First-principles data

Compound  Symmetry  Method  ΔHf [eV/atom]
Ba4SbPO  I4mm  r2SCAN+rVV10  -1.77
CuZn2F8  C2/m  r2SCAN  -1.95
Cs2TlCd2F7  I4/mmm  r2SCAN  -2.56
Ni2CuIn  P4/mmm  BLYP  0.05
K2Tl3GaBr6  C2/m  r2SCAN+rVV10  -1.19
Ti2ZrRuN4  P-6m2  MS-PBEl  -0.73
In3HfRh8  P3m1  PBEsol  -0.23
Ir2Au3  P2_1/c  r2SCAN  0.04